DFT results

crystal, space group, system, method, remark, result
kesterite-type ZnCu2SiSe4, -, T/K = 300, DFT-r2SCAN, -, wavenumber below which vibrational modes carry 50% of the heat current 30 cm^-1; wavenumber below which vibrational modes carry 90% of the heat current 63 cm^-1
"Pbam PbZrO3(001), distorted by relaxation, on I41/amd Mo2N(001)", -, -, r2SCAN+rVV10, carriers leaked into the film; this method missed its lab check, electronic contribution to the film's out-of-plane dielectric constant 5.73
Cs4OF2, No. 55, -, r2SCAN+rVV10, -, heat of formation -2.18 eV/atom
NiLi6Br8, No. 225, -, r2SCAN+U, -, energy offset ΔE to the next same-spin valence band 0.09 eV
CuNi3, No. 59, -, DFT-r2SCAN, -, partial DOS of Ni 3d states at EF per eV and Ni atom 0.96; partial DOS of Cu 3d states at EF per eV and Cu atom 0.22
Pd2Mn, No. 62, "neutral Mn-site vacancy (VMn), at the Mn-rich extreme", DFT-r2SCAN, -, defect formation energy (no ionic relaxation) 2.71 eV; ΔM_tot 4.9 μB
ScMgMo, P4/nmm, -, DFT-r2SCAN, -, reflectance at a wavelength of 450 nm 57 %; reflectance at a wavelength of 550 nm 58 %; reflectance at a wavelength of 633 nm 60 %; reflectance at a wavelength of 650 nm 61 %
Ca2AsAt, No. 166, -, r2SCAN+rVV10, -, average electron effective mass 0.47 m0
C15H13NO3, No. 2, -, r2SCAN+rVV10, -, m*h (15° off [11−1]) 1.8 m0; m*h (6° off [111]) 8.7 m0; m*h (5° off [1−10]) 19 m0
LuCsS2, No. 166, -, r2SCAN+rVV10 and r2SCAN, -, frequency of the strongest IR mode 178 cm^-1; IR intensity of the most intense mode 1046 km/mol; total integrated IR intensity 1370 km/mol; maximum polar-mode LO frequency ωLO 297 cm^-1
Sn2InTi6, No. 189, -, OFR2, -, heat of formation -0.20 eV/atom
PaHTe2, R3m, -, r2SCAN+rVV10, -, "tellurium 5s band centre (filled states only, valence band top at zero) -9.95 eV; Te 5p orbital occupancy per atom 4.0; tellurium 5p band centre (filled states only, valence band top at zero) -1.49 eV"
KIn5S8, C2/m, -, r2SCAN shifted to the HSE06 gap, -, refractive index extrapolated to infinite wavelength 2.49; high-frequency relative permittivity 6.18; index of refraction at 589 nm 2.67; long-wavelength refractive-index anisotropy 0.058; birefringence value (Δn) at λ = 589 nm 0.076; energy at which direct absorption first reaches 1 per micrometre 2.69 eV
NiSe2, No. 141, "(110) surface, slab thickness = 9.7 Å", DFT-PBEsol, -, calculated electronic band gap 0.00 eV
IrCaSi, No. 129, -, DFT-r2SCAN, "metallic, and in good metals electrons carry most of the heat", bulk/shear modulus ratio 1.41; longitudinal speed of sound 4.65 km s⁻¹; shear wave velocity 2.81 km s⁻¹; average sound velocity 3.10 km s⁻¹; Debye temperature (ΘD) 342 K; κ_min 0.78 W/(m·K)
CdBeSSe, No. 156, -, DFT-PBEsol, -, directionally averaged hole effective mass (harmonic mean) 0.356 m0; Voigt–Reuss–Hill shear modulus 25.47 GPa; Hill-averaged Young's modulus 67.32 GPa; elastic stiffness constant C11 84.11 GPa; elastic stiffness constant C12 43.44 GPa
FeNb4Ta5, No. 123, -, r2SCAN + spin-orbit coupling, -, mL(Fe) with spins along the c direction 0.066 μB; orbital moment μL of Fe for spins parallel to the a axis 0.064 μB
Au2RuOs3Sc6, No. 107, -, DFT-PBEsol, -, volume per atom 16.8 Å^3/atom
SnGaZn2, No. 122, -, DFT-r2SCAN, -, volume per atom 20.2 Å^3/atom
Si2Ge3C, No. 44, -0.5% isotropic strain within the (001) plane, MACE-MPA-0 (machine-learned potential), without LO-TO splitting, ω_max(Γ) 488 cm^-1
Hf2Ti3Sn, Fmmm, -, DFT-r2SCAN, -, electron count per formula unit in the interstitial region 0.07
antiperovskite Sr3GeO, No. 62, electron carriers, r2SCAN + spin-orbit coupling, "The undoped crystal's own electrons and holes change the coefficient by 10 μV/K or more up to 10¹⁸ per cm³ at 600 K and up to 10¹⁹ at 900 K, and the second set's often at heavier doping and lower temperature too. Those values hang on the gap, and on giving electrons and holes the same relaxation time. r2SCAN usually makes a gap too narrow. HSE06 gives these bands a gap of 0.70 eV", thermopower at 900 K for a doping level of 1e+18 cm⁻³ -144 μV/K; thermopower at 900 K for a doping level of 1e+19 cm⁻³ -337 μV/K; thermopower at 900 K for a doping level of 1e+20 cm⁻³ -184 μV/K
VTi2Hg6S6, No. 148, -, DFT-r2SCAN, the magnetic order is undecided, total magnetic moment per atom 0.09 μB/atom
MgZr2Zn, P4mm, -, DFT-r2SCAN, -, EFG Vzz (Mg) -0.55 ×10²¹ V/m²; EFG asymmetry parameter η at the Mg site 0.00; magnitude of e²qQ/h at the Mg site 2.66 MHz; frequency of the uppermost Mg NQR line 0.798 MHz; EFG Vzz (Zn) -0.71 ×10²¹ V/m²; EFG asymmetry parameter η at the Zn site 0.00
a-Ti0.59Si0.3Nb0.11O2.05, -, -, r2SCAN+rVV10, a learned potential made the glass, density 3.397 g/cm³; modulus of elasticity 85.892 GPa; avg. CN of cations 4.910; avg. bond length 1.838 Å; formation energy per atom -3.110 eV/atom
Pb2ScLiO6, No. 146, "substitutional In impurity at the Pb site (InPb) (site 1 of 2), 25% In-doped", DFT (LDA), -, calculated largest energy gap near the Fermi level 1.328 eV; calculated E_gap (HOMO-LUMO) 0.000 eV
Na3Ca2PaS6, C2/m, -, r2SCAN shifted to the HSE06 gap, -, refractive index extrapolated to infinite wavelength 2.13; high-frequency relative permittivity 4.56; index of refraction at 589 nm 2.23; long-wavelength refractive-index anisotropy 0.067; birefringence value (Δn) at λ = 589 nm 0.080; Abbe's number 16
Cr2Mn3Si3O12 garnet, -, -, DFT-HSE06, -, high-frequency relative permittivity 3.64; refractive index 1.91; optical anisotropy Δn 0.000; reflectance in the transparent region below the gap 0.098; αe 22.8 Å³ per formula unit
Sn5Ge3Si2, No. 44, -, DFT-r2SCAN, -, heat of formation 0.11 eV/atom
In2ZnTe3Se, No. 1, "substitutional Mg impurity at the In site (MgIn), at (0.48, 0.52, 1.0) on Wyckoff site 1a, growth optimized to form this defect", r2SCAN+rVV10 with HSE06 band edges, -, energy of defect formation with the Fermi level at the gap centre 0.66 eV
Rh3Sc3Ge2As, No. 189, -, DFT-r2SCAN, -, "CIE L* 72; CIELAB a* 2; CIE 1976 b* coordinate -5; CIE 1976 a,b chroma 5"
Fe2BaI8, No. 12, -, r2SCAN+U+rVV10, -, conduction-band density-of-states effective mass 3.1 m0; effective density of states in the conduction band at 300 K 1.3e+20 per cm³; energy difference from the first conduction band to the next with the same spin 0.00 eV; effective mass of holes 2.0 m0; density-of-states mass md* for holes 2.6 m0; effective density of states for holes at T = 300 K 1e+20 per cm³